Simulation summary

Within harmonic phonons (r²SCAN+U, with PBE+U's Born charges), hexagonal FeInO3 (P6_3/mmc, hexagonal) is found to have an average vibrational frequency from r2SCAN with a Hubbard U correction of 346 cm-1, a maximum phonon frequency ω_max calculated with r²SCAN+U of 670 cm-1, a zero-point energy (r2SCAN+U) of 64.4 meV per atom and a r2SCAN+U harmonic constant-volume heat capacity at 298 K of 97.0 J/(mol K).
Experiment gives CoCO3 (R-3c) a heat capacity of 80.1 J/(mol K) (298 K). Within harmonic phonons (r²SCAN+U, with PBE+U's Born charges), CoCO3 (R-3c) is found to have an average vibrational frequency from r2SCAN with a Hubbard U correction of 571 cm-1, a maximum phonon frequency ω_max calculated with r²SCAN+U of 1557 cm-1, a zero-point energy (r2SCAN+U) of 106.3 meV per atom and a r2SCAN+U harmonic constant-volume heat capacity at 298 K of 76.5 J/(mol K).